First-principles data

Within WC, CrVZrN3 (P3m1) is found to have a net spin moment of 0.4 μB per atom. Within r²SCAN, ZnSnF4 (Pnna) is found to have a net spin moment of 0.0 μB per atom. trigonal BaCoRuO6 (No. 149) was studied in r²SCAN+U, where its net spin moment equals 0.0 μB per atom. Within r²SCAN, tetragonal Ba2LaFe3O9 (No. 123) is found to have a net spin moment of 0.3 μB per atom.